Simulation summary

When H_i in hexagonal CdS (space group P6222) is calculated with a hydrogen-like model (on r²SCAN's band mass) (remark: a hydrogen-like estimate), the donor level below the CBM is 0.00 eV and the deepest defect level measured from the nearest band edge is 0.00 eV.